DFT results

HfTa3V8 in P3m1, trigonal
functional: DFT (r2SCAN)
interband contribution to ε_2 at 3 eV: 20
interband contribution to ε_2 at 5 eV: 12

CsMgF3 in Pm-3m, cubic, electrons
functional: r²SCAN with spin–orbit coupling
Seebeck coefficient (1e+18 cm⁻³ doping, 600 K): -480 uV/K
Seebeck coefficient (1e+19 cm⁻³ doping, 600 K): -285 uV/K
Seebeck coefficient (1e+20 cm⁻³ doping, 600 K): -114 uV/K

K3Ba2PuO6 in C2/m
functional: DFT (r2SCAN)
Pu–O nearest-neighbor distance: 2.17 Å
Ba–O nearest-neighbor distance: 2.68 Å
K–O nearest-neighbor distance: 2.71 Å

Cs2CuNbS4 in Fddd, orthorhombic
functional: r²SCAN+rVV10
electric field gradient (EFG) V_zz at sulfur nuclei: 3.91 ×10²¹ V/m²
S-site field-gradient asymmetry parameter: 0.30
magnitude of e²qQ/h at the S site: 6.55 MHz
maximum sulfur nuclear quadrupole resonance (NQR) frequency: 3.33 MHz

EuPd2P2 in I4/mmm, tetragonal
functional: DFT (PBEsol)
current-weighted electron mean free path at room temperature: 8.4 nm
magnitude of the current spin polarization: 0.0 %

MgNiCo5O12 in P1, triclinic
functional: r²SCAN+U+rVV10
electron effective mass m_e* (9° off the b-axis): 7.7 mₑ
m_e* at 13° from the (100) plane normal: 10 mₑ

Mn7Pd9 in I4/mmm
functional: DFT (r2SCAN)
dω_max/dP: 2.9 cm-1/GPa
Grueneisen coefficient of the highest-lying vibrational mode: 1.85
lowest mode Grüneisen parameter γ_i, excluding modes below 50 cm-1: 1.3
elastic bulk modulus: 145 GPa

Pmn21 Cu2ZnSiS4(010) on F-43m BeSe(111)A
functional: r²SCAN+rVV10
work of separation per unit area: 0.641 J/m^2
shortest interatomic distance across the interface: 2.17 Å
interface dipole potential: -0.182 eV

AgAuO2 in P21/c, Au vacancy, in equilibrium with the phases into which the crystal would decompose
functional: r²SCAN with HSE06 band edges
remark: further charges may be stable
formation energy in the +1 charge state with the Fermi level at the valence band maximum: 3.17 eV
formation energy in the 0 charge state with the Fermi level at the valence band maximum: 3.56 eV
formation energy in the -1 charge state with the Fermi level at the valence band maximum: 3.70 eV

ZnMoO4 in P2_1/c, monoclinic
functional: r²SCAN+D3(BJ)
remark: doubtful: it includes the strain energy of another functional's geometry
E_f: -1.9 eV/atom
measured: ZnMoO4 (P-1): formation enthalpy -1139.7 kJ/mol

Sc5Pt2As in I4/mcm, tetragonal
functional: DFT (r2SCAN)
⟨V_Bader⟩(Sc): 12.7 Å³
⟨V_Bader⟩(Pt): 30.4 Å³
⟨V_Bader⟩(As): 33.6 Å³

KBePO4 in Pna2_1, orthorhombic
functional: DFT (r2SCAN)
remark: signs depend on the cell's orientation
piezoelectric matrix element e15 (stress-charge form): 0.21 C/m²
piezoelectric matrix element e24 (stress-charge form): 0.26 C/m²
piezoelectric matrix element e31 (stress-charge form): 0.13 C/m²
piezoelectric matrix element e32 (stress-charge form): 0.15 C/m²
piezoelectric matrix element e33 (stress-charge form): -0.27 C/m²

m-HfO2, Al–vacancy defect pair (Al_{Hf}–V_{O})
functional: DFT (r2SCAN)
E(d = 4.87 Å) − E(nearest pair) for q = +1 (lowest found): 0.74 eV
E(d = 4.98 Å) − E(nearest pair) for q = +1 (lowest found): 0.84 eV

Rb4H4Te2O10·10H2O in P-1, triclinic, holes
functional: r²SCAN with spin–orbit coupling
remark: The holes are so heavy that they may hop rather than move in bands, which the calculation assumes
Seebeck coefficient (1e+18 cm⁻³ doping, 900 K): 844 uV/K
Seebeck coefficient (1e+19 cm⁻³ doping, 900 K): 646 uV/K
Seebeck coefficient (1e+20 cm⁻³ doping, 900 K): 448 uV/K
Seebeck coefficient (1e+21 cm⁻³ doping, 900 K): 251 uV/K

Th2Ag in I4/mcm, tetragonal
functional: DFT (r2SCAN)
plasma frequency: 4.04 eV
r.m.s. Fermi speed: 3.72 ×10⁵ m/s
product of resistivity and mean free path: 12.4 ×10⁻¹⁶ Ω m²
lowest Drude plasma frequency: 3.55 eV
largest principal value of ω_p: 4.87 eV
ρ_0λ along the best axis: 9.54 ×10⁻¹⁶ Ω m²

CuInTe2 in R3m, rhombohedral
functional: r²SCAN+rVV10
plasma frequency: 0.73 eV
r.m.s. Fermi speed: 2.89 ×10⁵ m/s
product of resistivity and mean free path: 289 ×10⁻¹⁶ Ω m²
lowest Drude plasma frequency: 0.73 eV
largest principal value of ω_p: 0.74 eV
ρ_0λ along the best axis: 274 ×10⁻¹⁶ Ω m²